First-principles data

With DFT-HSE06, we obtain for Pd6Zn2B [Fm-3m] a density of states within about 0.2 eV of the Fermi level of 0.219 states/eV per atom. Calculations on Sr2VMoO6 [Cmme] with r²SCAN+U yield a net magnetic moment of 0.00 μB per atom. With DFT-PBEsol, we obtain for Ta₂CrMn₃ [R3̄m] a formation energy of -0.22 eV per atom. With DFT-HSE06, we obtain for Ni₈As₂P [C2/m] (+1.6% biaxial strain parallel to (001)) a density of states within about 0.4 eV of the Fermi level of 0.308 states/eV per atom. With DFT-r2SCAN, we obtain for SrCa₂Ag₄ [Immm] a colour CIELAB (L*) of 87, a colour CIELAB (a*) of -2, a colour CIELAB (b*) of 2 and a colour CIELAB (C*) of 3. With DFT-r2SCAN, we obtain for PdP₂ [C2/c] (at a temperature of 300 K) a cubic forces at classical thermal displacements percent of harmonic of 13, a four phonon percent of heat carrying phonons scattering of 8 and a tunnelling percent of conductivity of 0.00. Calculations on KBaB₅O₉ [P2₁/c] (geometry: r2SCAN) with evGW0 yield a theoretical band gap of 8.56 eV. With DFT-r2SCAN, we obtain for Ce2ReC2 [Pnma] a bulk modulus of 108 GPa.